Formula  Space group  Functional  Remark  Result
CoY5CsI8  P4/m, tetragonal  r2SCAN+U+rVV10  -  volume of the unit cell (15 atoms) 542.8 Å³; volume per atom 36.19 Å³
NbMo31O48  R3  r2SCAN+U  -  volume of the unit cell (hexagonal axes) 2887 Å³; number of formula units Z 3
SnSrSeS  Cm, monoclinic  HSE06  -  volume of the unit cell 454.1 Å³; number of atoms in the cell 16
Ni2AgCuAl6  P3m1  r²SCAN  -  volume of the unit cell (Z = 1) 147.0 Å³; volume per atom 14.70 Å³
cubic germanium monotelluride  Fm-3m, cubic  PET-MAD-S 1.6 (machine-learned potential)  -  volume of the unit cell (Z = 4) 213.1 Å³
Ge2Ga2O5  P-3m1  r2SCAN+rVV10  -  volume of the unit cell (Z = 1) 103.7 Å³
AgSr2  Pnma, orthorhombic  PET-OMAD-S (machine-learned potential)  -  volume of the unit cell 438.0 Å³; number of formula units Z 4
PdNi6Ti  P4/mmm, tetragonal  r²SCAN  -  volume of the unit cell (8 atoms) 92.48 Å³; volume per atom 11.56 Å³
rock-salt rubidium bromide  -  r2SCAN+D4  -  volume of the unit cell 328.5 Å³; number of formula units Z 4
SrSe3  Pca21, orthorhombic  r2SCAN+rVV10  -  volume of the unit cell (48 atoms) 1361 Å³
CuSbTe2  R-3m  r2SCAN+rVV10  -  volume of the unit cell (hexagonal axes) 302.0 Å³; number of atoms in the cell 12; volume per atom 25.17 Å³
In2Bi3Sb  P-6m2  r²SCAN  doubtful: the k-mesh, or the interpolation on it, may be too coarse  volume of the unit cell 183.0 Å³; number of formula units Z 1